[r2SCAN+U] Ra3Fe2O8 (space group R-3m): magnetic moment = 0.00 μB/atom
[HSE06] rhombohedral Cs7CNBr6 (space group R3) (remark: with a line 75% as strong at 2170 cm⁻¹): strongest Raman line above 50 cm⁻¹ in HSE06 = 73 cm⁻¹
[HSE06 + spin-orbit coupling] orthorhombic La2SiO4Se (space group Pbcm), hole carriers: highest power factor over relaxation time (300 K) = 22 ×10¹⁰ W/(m K² s), highest power factor over relaxation time (600 K) = 38 ×10¹⁰ W/(m K² s), highest power factor over relaxation time (900 K) = 48 ×10¹⁰ W/(m K² s)
[r2SCAN] Ge incorporated on Ga or In sites at the In0.5Ga0.5As/InP(001) heterojunction interface, 0.72·10¹⁴ at./cm²: segregation energy (from the interior of InP) = -0.17 eV, segregation energy (from the interior of In0.5Ga0.5As) = 0.07 eV
[r2SCAN + spin-orbit coupling] orthorhombic TaY2LaO7 (space group Cmcm), conduction-band electrons: highest power factor over relaxation time (300 K) = 11 ×10¹⁰ W/(m K² s), highest power factor over relaxation time (600 K) = 19 ×10¹⁰ W/(m K² s), highest power factor over relaxation time (900 K) = 23 ×10¹⁰ W/(m K² s)
[r2SCAN] monoclinic In2CuPd8 (space group C2/m): resistivity times mean free path along worst axis = 17.8 ×10⁻¹⁶ Ω m²
[r2SCAN with HSE06 band edges] monoclinic NbAlO4 (space group C2/m), missing O atom, lattice site 4i, frac. coords [0.37, 0, 0.81]: zero phonon line (hole capture at charge +1) = 3.25 eV, relaxation energy (hole capture at charge +1) = 0.93 eV, mean phonon energy (hole capture at charge +1) = 86 meV, lower bound on the Huang Rhys factor (hole capture at charge +1) = 10.8, classical barrier to nonradiative capture (hole capture at charge +1) = 1.46 eV, emission peak if radiative (hole capture at charge +1) = 2.32 eV
[PET-MAD-S 1.6 (machine-learned potential)] monoclinic WCaO4 (space group P2/c), (100) plane strained biaxially by +1.6%: energy relative to the unstrained cell = 3.297 meV/atom, mean in-plane stress, positive in tension = 2.603 GPa